hexagonal MoS2(0001)/hexagonal BeO(0001)A interface; r2SCAN+rVV10; ideal work of separation (W_sep) 0.397 J/m^2; shortest film–substrate distance 3.03 Å; interface dipole potential -0.0406 eV
P63/mmc BaAgSb(10-10) on Pnma Ca2Si(100); r2SCAN+rVV10; ideal work of separation (W_sep) 1.15 J/m^2; shortest film–substrate distance 2.50 Å; interface dipole potential 0.750 eV
hexagonal Zr5Si3(10-10)/hexagonal WC(10-11) interface; r2SCAN+rVV10; ideal work of separation (W_sep) 4.12 J/m^2; shortest film–substrate distance 2.43 Å; contact potential difference Φ(Zr5Si3) − Φ(WC) -0.525 eV
orthorhombic CaSO4(010)/hexagonal CdS(11-20) interface; r2SCAN+rVV10; ideal work of separation (W_sep) 0.547 J/m^2; shortest film–substrate distance 2.42 Å; interface dipole potential -0.328 eV
tetragonal Ag2BaGeS4(001)/cubic CaSe(100) interface; r2SCAN+rVV10; ideal work of separation (W_sep) 0.413 J/m^2; shortest film–substrate distance 2.75 Å; interface dipole potential 0.676 eV
hexagonal NbN(10-10)/cubic BeS(110) interface; r2SCAN+rVV10 (remark: this method failed a lab check: work of separation); ideal work of separation (W_sep) 0.363 J/m^2
face-centered cubic Ag(110)/cubic BaSnO3(110) interface, lattice match 2; r2SCAN+rVV10 (remark: this method failed a lab check: work of separation); ideal work of separation (W_sep) 1.21 J/m^2
TaN(10-10) (P-6m2)/rhombohedral Ni3Se2(10-11) interface, lattice match 2; r2SCAN+rVV10; ideal work of separation (W_sep) 1.18 J/m^2; shortest film–substrate distance 2.00 Å; contact potential difference Φ(TaN) − Φ(Ni3Se2) 0.764 eV
orthorhombic NiSi(011)/monoclinic GaTe(20-1) interface; r2SCAN+rVV10 (remark: this method failed a lab check: work of separation); ideal work of separation (W_sep) 0.45 J/m^2
cubic TiC(100)/cubic SnF3(100) interface; r2SCAN+rVV10 (remark: this method failed a lab check: work of separation); ideal work of separation (W_sep) 1.17 J/m^2
cubic Li3Sb(111)/trigonal SrMg2Bi2(0001) interface; r2SCAN+rVV10; ideal work of separation (W_sep) 1.19 J/m^2; shortest film–substrate distance 2.84 Å; interface dipole potential -0.689 eV
Pmmn Cu3Sn(100) on P42/nmc ZrO2(100); r2SCAN+rVV10 (remark: this method failed a lab check: work of separation); ideal work of separation (W_sep) 0.85 J/m^2
cubic Yb(100)/tetragonal Ti3Ge(100) interface; r2SCAN+rVV10; ideal work of separation (W_sep) 2.39 J/m^2; shortest film–substrate distance 2.97 Å; contact potential difference Φ(Yb) − Φ(Ti3Ge) -0.792 eV
orthorhombic Ag2BaSnSe4(001)/scheelite CaWO4(001) interface; r2SCAN+rVV10; ideal work of separation (W_sep) 0.505 J/m^2; shortest film–substrate distance 2.62 Å; interface dipole potential 0.102 eV
hexagonal PtSb(10-10)/hexagonal AgCoO2(10-10) interface; r2SCAN+rVV10 (remark: this method failed a lab check: work of separation); ideal work of separation (W_sep) 0.740 J/m^2
ferroelectric orthorhombic HfO2(100)/trigonal Ge2As2Te5(0001) interface; r2SCAN+rVV10; ideal work of separation (W_sep) 0.183 J/m^2; shortest film–substrate distance 3.06 Å; interface dipole potential 0.379 eV
orthorhombic LaAsTe(001)/cubic ZnS(110) interface; r2SCAN+rVV10; ideal work of separation (W_sep) 0.62 J/m^2; shortest film–substrate distance 2.60 Å; interface dipole potential -0.51 eV
rhombohedral SrCN2(01-12)/cubic Mg2Ge(111) interface; r2SCAN+rVV10; ideal work of separation (W_sep) 0.901 J/m^2; shortest film–substrate distance 2.12 Å; interface dipole potential -1.29 eV
cubic BaMoO3(110)/tetragonal Ga2AsP(100) [zincblende (110)] interface; r2SCAN+rVV10 (remark: this method failed a lab check: work of separation); ideal work of separation (W_sep) 1.36 J/m^2
hexagonal Ti(0001)/monoclinic TaAs2(10-1) interface; r2SCAN+rVV10; ideal work of separation (W_sep) 3.86 J/m^2; shortest film–substrate distance 2.46 Å; contact potential difference Φ(Ti) − Φ(TaAs2) -0.35 eV
tetragonal Pr2O2Te(103)/cubic GaAs(110) interface; r2SCAN+rVV10; ideal work of separation (W_sep) 0.594 J/m^2; shortest film–substrate distance 1.95 Å; interface dipole potential -1.06 eV
B2 HoRh(110)/cubic CdF2(111) interface; r2SCAN+rVV10 (remark: this method failed a lab check: work of separation); ideal work of separation (W_sep) 2.00 J/m^2
orthorhombic Co2Si(100)/cubic AlP(110) interface; r2SCAN+rVV10 (remark: this method failed a lab check: work of separation); ideal work of separation (W_sep) 3.16 J/m^2
tetragonal PbTiO3(100)/monoclinic ScAl3N4(010) [wurtzite (11-20)] interface; r2SCAN+rVV10; ideal work of separation (W_sep) 2.44 J/m^2; shortest film–substrate distance 1.86 Å; interface dipole potential 0.60 eV